Hf₃Ta [#25] by MACE-MPA-0 (machine-learned potential) → volume of the conventional unit cell 85.02 Å³, number of formula units Z 1, volume per atom 21.26 Å³
In3NAs2 [P3m1] by PBE → volume of the unit cell 148.7 Å³, number of atoms in the cell 6
Ni₃RuAl₄ [#229] by PBEsol → volume of the conventional unit cell (16 atoms) 194.1 Å³
Cs₄Ga₂H₈ClF [#139] by PET-MAD-S 1.6+D3(BJ) (machine-learned potential) → unit cell volume 754.7 Å³, number of formula units Z 2
ordered Sn₀.₅Ge₀.₅O₂ [#30] by MACE-MPA-0 (machine-learned potential) → unit cell volume (12 atoms) 131.2 Å³
Mn₂SiO₄ [#111] by r2SCAN → unit-cell volume (7 atoms) 91.28 Å³, volume per atom 13.04 Å³
Bi₃GaS₆ [#36] by r2SCAN → conventional cell volume 993.2 Å³, number of formula units Z 4, volume per atom 24.83 Å³
ZnTeO3 [P21/c] by r2SCAN → volume of the conventional unit cell 291.6 Å³, number of formula units Z 4
NiSn [#191] by r2SCAN → unit cell volume 102.4 Å³, number of formula units Z 3
Na₃CeZr₂Te₆ [#12] by r²SCAN+rVV10 → unit cell volume 713.5 Å³, number of formula units Z 2, volume per atom 29.73 Å³
Sb₂Te₂Se [#71] by PBEsol → cell volume 303.8 Å³, number of formula units Z 2
garnet-type Ca₃Ga₂Ge₃O₁₂ by r²SCANh → unit cell volume 1826 Å³, number of formula units Z 8